Simulation summary

At the PBEsol level, CoPtCu$_{10}$ in C2/m shows a cell volume V (24 atoms) of 278.9 Å³.
According to r²SCAN+rVV10, TiTa$_{2}$O$_{7}$ in I-4m2 has a cell volume V of 260.4 Å³, a number of atoms in the cell of 20 and a volume per atom of 13.02 Å³.